We ran r2SCAN on Ca1 O4 Re1 in I4_1/amd, #141 and found that its unit cell volume (24 atoms) is 357.4 Å³ and its volume per atom is 14.89 Å³.
We ran r2SCAN on Au4 Ba1 Mg1 Zn2 in R-3m, #166 and found that its conventional cell volume (hexagonal axes, Z = 3) is 505.2 Å³.
When Ba6CmO8 in Fm-3m, #225 is calculated with r2SCAN, the conventional cell volume is 1295 Å³ and the number of atoms in the cell is 60.
We ran PBEsol on Bi4 Ce1 La1 Li6 in C2/m, #12 and found that its volume of the conventional unit cell (Z = 2) is 560.3 Å³.
When Mo1 Nb5 in Cmmm, #65 is calculated with MACE-MPA-0 (machine-learned potential), the volume of the conventional unit cell (12 atoms) is 212.4 Å³.
We ran HSE06 on Al3 La3 O18 Re1 Sr3 Ti2 in P1, #1 and found that its volume of the conventional unit cell (Z = 1) is 343.5 Å³.
When Ag1 Ca1 Te3 Y1 in Cmcm, #63 is calculated with r2SCAN, the unit-cell volume (24 atoms) is 718.2 Å³.
When Br1 Cu1 I1 Tl1 in P3m1, #156 is calculated with HSE06, the cell volume V (Z = 1) is 148.4 Å³.